Task: estimate the r2SCAN result for ScAgAl5 intermetallic (space group P4/mmm).
Answer: modulus of elasticity in shear 43 GPa and elastic modulus 112 GPa

Task: estimate the the study of a defect (r2SCAN+rVV10, against HSE06's band edges) result for a H_i center in Ag2CdS3SeSn (space group Cm).
Answer: E_f(defect) at E_F = (E_V + E_C)/2 for the most favorable chemical potentials 1.02 eV

Q: What does r2SCAN+U shifted to the HSE06 gap give for Li2UMoO6 (space group P1)?
A: The static refractive index n(0) is 2.47, the high-frequency dielectric constant is 6.11, the 589 nm refractive index is 3.16, the birefringence in the long-wavelength limit is 0.155, the birefringence (λ = 589 nm) is 0.679 and the photon energy at which the direct absorption coefficient reaches 1 μm⁻¹ is 1.64 eV.

Q: What does HSE06+D3(BJ) give for SbSe (space group P-3m1) (remark: without LO-TO splitting)?
A: The highest phonon wavenumber at q = 0 (without LO–TO splitting) is 213 cm⁻¹.

Q: What does AM05 give for a 2D sheet of molybdenum telluride MoTe2 (biaxially strained in plane by +1.6%)?
A: The density of states within about 0.2 eV of the Fermi energy is 0.210 states/eV per atom, the energy relative to the unstrained structure is 6.782 meV/atom and the avg. in-plane σ_2D (tension > 0) is 1.823 N/m.

Task: estimate the r2SCAN result for the tungsten cobalt phosphide WCoP2 (space group P6_3/mmc).
Answer: relative volume increase due to zero-point motion 0.45 % of volume, 300 K volume 13.17 Å3/atom, density at 300 K 9.60 g/cc, static bulk modulus 227 GPa, bulk modulus K at T = 0 K 223 GPa and bulk modulus K at T = 300 K 220 GPa

Q: What does MGGAC give for a Hg_In center (site 1 of 2) in magnesium indium selenide MgIn2Se4 (space group I-4) (substituted fraction x = 1/10)?
A: The total spin moment per cell is 0.993 μ_B and the highest spin magnetic moment among all atomic sites is 0.102 μ_B.

Q: What does r2SCAN+rVV10 give for the lead ruthenium chloride Pb2RuCl8 (space group C2/m)?
A: The net magnetic moment μ is 0.00 Bohr magnetons per atom.

Task: estimate the r2SCAN result for suanite (B2Mg2O5).
Answer: Frohlich constant for electrons 2.05, electron polaron binding energy 179 meV, effective mass of the electron polaron 0.72 m_0 and mean longitudinal optical phonon energy 85 meV

Task: estimate the r2SCAN result for Y5Ni2 (space group C2/c).
Answer: net magnetic moment μ 0.00 Bohr magnetons per atom

Task: estimate the MS2 result for Ge3SiTa2 (space group P3m1).
Answer: density of states within about 0.2 eV of the Fermi energy 0.741 states/eV per atom

Q: What does r2SCAN+rVV10 give for CmSI (space group R-3m)?
A: The shortest Cm–S bond length is 2.73 Å and the shortest Cm–I bond length is 3.30 Å.

Task: estimate the r2SCAN result for the silver manganese chromium sulfide Ag2MnCr2S6 (space group C2/m).
Answer: second-order elastic constant C44 0.9 GPa, second-order elastic constant C55 5.4 GPa, second-order elastic constant C66 40.8 GPa, second-order elastic constant C15 5.3 GPa, second-order elastic constant C25 5.4 GPa and second-order elastic constant C35 25.0 GPa

Q: What does LAK give for the (0 1 0) face of Al2As3B (space group Imm2) (thickness t = 17.1 Å)?
A: The VBM depth below vacuum is 4.89 eV.

Task: estimate the PET-MAD-S 1.6+D3(BJ) (machine-learned potential) result for As8Ga9N (space group P31m) (biaxially strained by +2.4% in the (10-10) plane, cell otherwise fixed) (remark: without LO-TO splitting).
Answer: highest phonon wavenumber at q = 0 (without LO–TO splitting) 441 cm⁻¹

Q: What does r2SCAN give for Ba2Pt4Zn3Sn intermetallic (space group P-4m2) (remark: elastically unstable)?
A: The second-order elastic constant C11 is 114 GPa, the second-order elastic constant C12 is 46.7 GPa, the second-order elastic constant C13 is 84.0 GPa, the second-order elastic constant C33 is 128 GPa, the second-order elastic constant C44 is 31.1 GPa and the second-order elastic constant C66 is -4.7 GPa.

Task: estimate the r2SCAN+rVV10 result for Au2Bi3 intermetallic (space group P6_3/mmc).
Answer: atomic volume 27.0 Å3/atom

Task: estimate the r2SCAN result for γ-N3Nb4 (space group I4/mmm).
Answer: bulk modulus B 301 GPa

Task: estimate the r2SCAN result for Br3Li6N (space group Ibca).
Answer: calculated direct band gap 2.90 eV

Q: What does r2SCAN shifted to the HSE06 gap give for Bi2ClO4Pr (space group P4/mmm) (remark: 4f levels left out)?
A: The calculated offset of the absorption onset above the band gap is 0.63 eV, the photon energy at which the direct absorption coefficient reaches 10 μm⁻¹ is 4.20 eV, the optical absorption coefficient for vertical transitions at a wavelength of 589 nm is 0.00 per μm and the ideal solar conversion efficiency of a 0.5 micron thick PV cell without phonon-assisted absorption is 5.1 %.

Task: estimate the PBEsol result for BaZnGa intermetallic (space group P4/nmm).
Answer: lowest q = 0 optical phonon frequency ν_opt (minus sign if imaginary) 54.31 cm⁻¹, ab-plane electron-phonon resistivity at 300 K 53.29 μΩ cm, ρ_ph(300 K) along c 315.2 μΩ cm, λ_ep 0.846 and electron MFP at 300 K 3.058 nm

Q: What does PBEsol give for Cr3CN (space group Cmcm)?
A: The formation energy from the elements is -0.39 eV per atom.

Task: estimate the r2SCAN result for AuInO2 (space group P63/mmc) (remark: with spin-orbit coupling).
Answer: energy relative to competing phases 41 meV/atom

Q: What does r2SCAN+rVV10 give for Rb3NaAg2As2 (space group Pm)?
A: The formation energy from the elements is -0.43 eV per atom.